First-principles data

Calculations on Y2Pd5Zn2In in P4/mbm with r2SCAN meta-GGA yield a states at the Fermi level per eV per atom of its element (Y 4d) of 0.84, a states at the Fermi level per eV per atom of its element (Pd 4d) of 0.18, a states at the Fermi level per eV per atom of its element (Zn 3d) of 0.013, a states at the Fermi level per eV per atom of its element (In 5s) of 0.080 and a states at the Fermi level per eV per atom of its element (In 5p) of 0.32. Calculations on substitutional tin adjacent to substitutional sulfur (Sn_Ge–S_Ge) in diamond-cubic germanium in Fd-3m with r2SCAN meta-GGA yield a transition level above valence band (+2/+1) of 0.08 eV. With r2SCAN meta-GGA, we obtain for anatase (titania) a calculated band gap of 2.53 eV. In the lab, it shows a band gap of 3.2 eV (anatase, bulk). With r2SCAN+rVV10, we obtain for NaMgSbCl6 in P-31c an energy above hull of 27 meV/atom, a cohesive energy of 3.20 eV/atom, a density of 2.80 g/cm³ and a formation energy with spin-orbit coupling of -1.677 eV/atom. Calculations on CsPa2O6 in Fd-3m with HSE06 hybrid DFT yield a calculated gap of one spin of 5.24 eV. With r2SCAN meta-GGA, we obtain for Hf3Rh2C2 in I4/mmm an absorption of a small sphere in water (400 to 700 nm) of 13 μm²/μm³ and an absorption of a small sphere in water (700 to 1350 nm) of 6.7 μm²/μm³. With r2SCAN meta-GGA, we obtain for DyCrB4 in Pbam a largest spin moment within a sphere without 4f moments of 1.64 μB and a best other order less best altermagnet of -203 meV per magnetic atom. With optB86b-vdW, we obtain for MoTeSe in P-3m1 a formation energy of -0.44 eV/atom. With DFT (PBEsol), we obtain for HfCo2Sn in P4/mmm a density of states within about 0.4 eV of the Fermi level of 0.811 states/eV per atom, a spin polarisation near the Fermi level of -7.24 %, a largest spin moment on one atom of 0.535 μB, a magnetocrystalline anisotropy (positive for an easy axis) of 0.059 meV/atom, a magnetocrystalline anisotropy per volume (positive for an easy axis) of 0.637 MJ/m³ and an orbital moment of the most magnetic element of 0.039 μB. Calculations on Ba2Au4Ga3Sn in P-4m2 with r2SCAN meta-GGA yield a density of 9.75 g/cm³. With HSE06 hybrid DFT, we obtain for KAgPaSe3 in Cmcm a calculated band gap of 2.40 eV. Calculations on Ba2Pd12Sn7 in P-3 with r2SCAN meta-GGA yield a field gradient Vzz (Ba) of 0.10 ×10²¹ V/m², a field gradient's asymmetry (Ba) of 0.00, a quadrupole coupling size (Ba) of 0.546 MHz and a highest NQR line (Ba) of 0.273 MHz. Calculations on NdHo3S6 in P2_1/m (absolute temperature 600 K) with r2SCAN meta-GGA yield a median free path (heat carriers) of 18 nm, a median speed (heat carriers) of 2.2 km/s and a median lifetime (heat carriers) of 8.2 ps. With HSE06 hybrid DFT, we obtain for DyPt3B in P4mm a undoped carriers of each sign (300 K) of 2.8e+21 per cm³, a undoped carriers of each sign (600 K) of 2.8e+21 per cm³ and a undoped carriers of each sign (900 K) of 2.8e+21 per cm³. Calculations on the (0 1 0) beta-sodium metaaluminate surface (top layer O, then NaAl, from the bulk band edges) with HSE06 hybrid DFT yield a surface electron affinity of 1.71 eV. With DFT (PBEsol), we obtain for Cd3Be2Se4Te in Imm2 (remark: without LO-TO splitting) a highest zone-center phonon of 491 cm-1. Calculations on YBiCu2O2Se2 in P4mm with r2SCAN shifted to the HSE06 gap yield a calculated onset above band gap of 0.06 eV, an onset of direct absorption at 10 per μm of 2.58 eV, a direct absorption at 589 nm of 3.8 per μm and an efficiency of an ideal solar cell 0.5 μm thick by direct absorption of 30.1 %. Calculations on an antimony monovacancy (V_Sb) in stibnite antimony(III) sulfide in Pnma (Wyck. 4c, x/a = 0.03, y/b = 0.25, z/c = 0.17) with r2SCAN+rVV10 with HSE06 band edges yield a zero phonon line (electron capture at charge +2) of 1.56 eV, a relaxation energy (electron capture at charge +2) of 0.30 eV, a mean phonon energy (electron capture at charge +2) of 29 meV, a lower bound on the Huang Rhys factor (electron capture at charge +2) of 10.4, a classical barrier to nonradiative capture (electron capture at charge +2) of 1.30 eV and an emission peak if radiative (electron capture at charge +2) of 1.26 eV. With r2SCAN+rVV10, we obtain for C12H12AgN3O5 in P-1 a bulk modulus of 18 GPa. With rSCAN, we obtain for Pb2CoSbO6 in Fm-3m a formation energy of -1.36 eV/atom. With r2SCAN + spin-orbit coupling, we obtain for Rb2MnSnCl6 in Fm-3m a magnetic anisotropy constant of -0.012 MJ/m³ and a magnetic anisotropy energy of -0.022 meV per magnetic atom. Calculations on CuPd2Te6 in P-31m with r2SCAN+rVV10 yield an absorption of a small sphere in water (400 to 700 nm) of 14 μm²/μm³ and an absorption of a small sphere in water (700 to 1350 nm) of 2.5 μm²/μm³. Calculations on MoCr2Ir5 in Fmm2 with r2SCAN meta-GGA yield a mean field temperature of 1240 K, a Curie Weiss temperature of -830 K and a magnon bandwidth of 371 meV. Calculations on Cs2MnV2O6Cl2 in Cmm2 with HSE06 hybrid DFT yield a calculated least direct gap of 3.23 eV. Calculations on stannite CCdTS in I-42m (+2.4% [100] uniaxial strain) with r2SCAN meta-GGA yield a lowest optical phonon at the zone centre (negative if imaginary) of 58.93 cm⁻¹. With r2SCAN meta-GGA, we obtain for Zr5FeSb2 in I4/mcm a states at Fermi level with spin-orbit coupling of 0.80 per eV per atom. Calculations on Th2Zn17 in R-3m with r2SCAN meta-GGA yield a states at Fermi level with spin-orbit coupling of 0.21 per eV per atom. Calculations on CaLa2S4 in I-42d with r2SCAN meta-GGA yield a largest shear thickness coupling k2 of 2.6 %, a largest clamped film e31f of 0.53 C/m² and a largest harvesting figure of 1.4 GPa. With r2SCAN+U, we obtain for Cs2PuI6 in Fm-3m a mean Bader basin volume (Cs) of 43.7 Å³, a mean Bader basin volume (Pu) of 20.8 Å³ and a mean Bader basin volume (I) of 53.8 Å³. Calculations on In3Se4 in R-3m with MS0 yield a density of states within about 0.4 eV of the Fermi level of 0.169 states/eV per atom. With HSEsol, we obtain for nickelphosphide (trinickel phosphide) an elastic constant C33 of 340 GPa, an elastic constant C44 of 83.8 GPa and an elastic constant C66 of 90.2 GPa. With r2SCAN + spin-orbit coupling, we obtain for Ni3PtO in Pm-3m an orbital moments (spins along c, Pt) of 0.012 μB and an orbital moments (spins along a, Pt) of 0.065 μB.